Computed values

Within r²SCAN+rVV10, Ti₃C₂S(0001) surface (#194) is found to have a surface energy of 1.77 J/m2.

Ba₃Pd₂Sb₄(0 1 0) surface (#12) (Ba₃Pd₂Sb₄ termination above Ba₃Pd₂Sb₄) was studied in r²SCAN+rVV10, where its surface energy equals 0.79 J/m2.

Within r²SCAN+rVV10, Hg₅TeS₄(1 0 0) surface (#119) is found to have a surface energy of 0.32 J/m2.

CaPtAs(1 1 0) surface (#26) (11.7 Å thick) was studied in vdW-DF2 (remark: doubtful: it includes the strain energy of another functional's geometry), where its surface energy equals 1.04 J/m2.

Within r²SCAN+rVV10, the (10-1) surface of La6PS5 (C2/m) (ending in La6PS5 over La6PS5) is found to have a surface energy of 0.84 J/m2.

Within DFT (PBEsol), Mo₅Ir₄Ni(1 0 1) surface (#123) (10.8 Å thick) is found to have a surface energy of 3.34 J/m2.

Within r2SCAN meta-GGA, Sc₄In₂O₉(0001) surface (#165) is found to have a surface energy of 1.54 J/m2.

TaNiB₂(1 0 0) surface (#62) (half a plane of Ni termination above Ta) was studied in r2SCAN meta-GGA, where its surface energy equals 3.19 J/m2.

Mo₆Fe₇ mu phase(101̄1) surface (Mo termination above Fe) was studied in r2SCAN meta-GGA, where its surface energy equals 2.79 J/m2.

The (11-21) surface of ScFeGe (P-62m) was studied in r2SCAN meta-GGA, where its surface energy equals 1.55 J/m2.

The (001) surface of YInO3 (Pnma) (ending in O over 2 O and Y) was studied in r2SCAN meta-GGA, where its surface energy equals 1.44 J/m2.

Within r2SCAN meta-GGA, the (0001) surface of SmMn6Sn4Ge2 (P6/mmm) is found to have a surface energy of 0.85 J/m2.

Within r2SCAN meta-GGA, the (10-17) surface of Th2CN (R-3m) is found to have a surface energy of 1.17 J/m2.

Within r2SCAN meta-GGA, KTaO₂(101̄1) surface (#194) is found to have a surface energy of 1.06 J/m2.

Cs₂SiH₂F₄(0 1 0) surface (#12) (11.8 Å thick) was studied in r2SCAN meta-GGA, where its surface energy equals 0.39 J/m2.

Pd₆ZnIn₅(0 1 0) surface (#12) (20.5 Å thick) was studied in MACE-MPA-0 (machine-learned potential), where its surface energy equals 0.64 J/m2.